First-principles data

monoclinic AlTeS3 in P2_1/c, at 300 kelvin by r²SCAN+rVV10 => ω at 50% κ_ph accumulation 40 1/cm, ω at 90% κ_ph accumulation 205 1/cm
cubic Be5Fe in F-43m, (1 1 1)-oriented surface, outermost layer 3 Be, subsurface Fe by r2SCAN => work function Φ 4.73 eV
tetragonal Tl2Co2Ir2ZrHf in P-4m2 by PBEsol+SOC => magnetic moment per atom 0.26 μ_B/atom
thortveitite-type Er2Si2O7, (0 1 0)-oriented surface, outermost layer Er, subsurface 2 O, from the bulk band edges by r2SCAN (remark: 4f levels left out) => CBM depth below vacuum 0.26 eV
monoclinic Nb4Zr in C2/m by r2SCAN => mean Bader basin volume V_Bader of Zr 16.6 Å³, mean Bader basin volume V_Bader of Nb 19.5 Å³
tetragonal Cu2BaO2 in I4_1/amd, applied [100]–[001] shear of +4.5% by HLE17 => calculated band gap 2.44 eV
monoclinic Cr2NiS4 in C2/m, at 600 kelvin by r2SCAN => κ_L 3.0 W m⁻¹ K⁻¹, monoisotopic lattice thermal conductivity 3.1 W m⁻¹ K⁻¹, lattice thermal conductivity of a polycrystal with 100 nm grains 2.5 W m⁻¹ K⁻¹, lattice contribution to the thermal diffusivity 1.2 mm²/s, isochoric heat capacity per unit volume 2.49 MJ/(m³ K), mode-heat-capacity-weighted average anharmonic linewidth as a percentage of frequency 3.4
monoclinic TaLi2O3 in Pc by r2SCAN => magnetic moment per atom 0.00 μ_B/atom
trigonal Ir2CaP2 in P3_221 by r²SCAN + SOC (remark: The undoped crystal's own electrons and holes change the coefficient by 10 μV/K or more up to 10¹⁸ per cm³ at 300 K, up to 10²⁰ at 600 K and up to 10²⁰ at 900 K, and the second set's often at heavier doping and lower temperature too. Those values, of which some even have their sign reversed, hang on the gap, and on giving electrons and holes the same relaxation time. r2SCAN usually makes a gap too narrow. HSE06 gives these bands a gap of 0.57 eV) => S_undoped(300 K) -26 μV K⁻¹, S_undoped(600 K) -54 μV K⁻¹, S_undoped(900 K) -62 μV K⁻¹
orthorhombic Ge2SnPbC2 in Imm2, m/n superlattice, m = 1, n = 1 by MS-B86bl (remark: doubtful: it includes the strain energy of another functional's geometry) => enthalpy of formation 0.82 eV atom⁻¹
tetragonal RhFeMg in P4/nmm by r2SCAN => interband part of Im ε(ω) at a photon energy of 0.5 eV 24, interband part of Im ε(ω) at a photon energy of 0.75 eV 22, interband part of Im ε(ω) at a photon energy of 1 eV 20, interband part of Im ε(ω) at a photon energy of 1.25 eV 23, interband part of Im ε(ω) at a photon energy of 1.5 eV 33, interband part of Im ε(ω) at a photon energy of 2 eV 25
tetragonal Ag5MgBaP2 in P4/mmm by PBEsol => crystal density 7.300 g/cm^3, nearest-neighbor distance averaged over all atoms 2.708 Å, a 4.270 Å, c-axis length 9.519 Å, first-shell ⟨d⟩ at the Ag site 2.818 Å